Computed values

compound; symmetry; case; functional; remark; result; observed
(010) SnSiO4 surface; Cmmm; 6.4-Å-thick slab; HSE06@PBE; -; surface electron affinity 5.53 eV; -
Cu2WS4; P-42m; 2D sheet, 2-layer; optB88-vdW; -; surface electron affinity 4.47 eV; -
In2TeSe; -; sheet; optB88-vdW; doubtful; electron affinity 3.87 eV; -
hydrophilite (CaCl2); -; (010)-oriented surface, 6.5-Å-thick slab; DFT-PBEsol; -; surface electron affinity 2.43 eV; -
PtS2; -; sheet, two layers, parallel, S over S; rev-vdW-DF2; -; electron affinity 4.79 eV; -
MoSe2; -; 2D sheet, two monolayers stacked with a 180° twist, selenium over hollow sites; hybrid DFT (HSE06); -; electron affinity 3.76 eV; -
InGa4As5; Imm2; (100) surface, 8.3 Å film; WC; -; surface electron affinity 3.94 eV; -
theta-Al2O3; C2/m; (100) surface, 11.6 Å film; DFT-PBE; -; surface electron affinity 2.61 eV; Al2O3 (phase not stated): surface electron affinity 1.92 eV